First-principles data

Sc8CoAu2 [C2/m]; r2SCAN meta-GGA; formation energy relative to the convex hull 8 meV/atom; cohesive energy 4.42 eV/atom; Fermi-level density of states 0.49 per eV per atom; γ_bare 12.8 mJ/(mol K²); ρ 5.87 g/cm^3; heat of formation with spin-orbit effects included -0.458 eV/atom
CoMn7(PO4)12 [P1]; r²SCAN+U; formation energy relative to the convex hull 102 meV/atom; Fermi-level density of states 0.26 per eV per atom; γ_bare 42.2 mJ/(mol K²); ρ 3.36 g/cm^3
BaPd6As4 [P-6m2, hexagonal]; r2SCAN meta-GGA; formation energy relative to the convex hull 104 meV/atom; cohesive energy 3.98 eV/atom; Fermi-level density of states 0.57 per eV per atom; γ_bare 14.9 mJ/(mol K²); ρ 9.17 g/cm^3
CaFe2In9 [P6/mmm, hexagonal]; r2SCAN meta-GGA; formation energy relative to the convex hull 118 meV/atom; cohesive energy 2.78 eV/atom; Fermi-level density of states 0.34 per eV per atom; γ_bare 9.7 mJ/(mol K²); ρ 6.97 g/cm^3
BaRhN [P42/mmc, tetragonal]; r2SCAN meta-GGA; formation energy relative to the convex hull 32 meV/atom; cohesive energy 4.67 eV/atom; Fermi-level density of states 0.35 per eV per atom; γ_bare 2.49 mJ/(mol K²); ρ 6.83 g/cm^3
ordered Sr0.5Ca0.5Au [Amm2, orthorhombic]; r2SCAN meta-GGA; formation energy relative to the convex hull 18 meV/atom; cohesive energy 3.50 eV/atom; Fermi-level density of states 0.63 per eV per atom; γ_bare 2.98 mJ/(mol K²); ρ 7.91 g/cm^3; heat of formation with spin-orbit effects included -0.820 eV/atom
ordered SrGa0.75Al0.25 [Pmm2, orthorhombic]; r2SCAN meta-GGA; formation energy relative to the convex hull 34 meV/atom; cohesive energy 2.82 eV/atom; Fermi-level density of states 0.80 per eV per atom; γ_bare 3.78 mJ/(mol K²); ρ 3.83 g/cm^3
ErAgSn [P-62m, hexagonal]; r2SCAN meta-GGA (remark: 4f levels left out); formation energy relative to the convex hull 21 meV/atom; Fermi-level density of states 0.13 per eV per atom; γ_bare 0.96 mJ/(mol K²); ρ 9.49 g/cm^3; heat of formation with spin-orbit effects included -0.614 eV/atom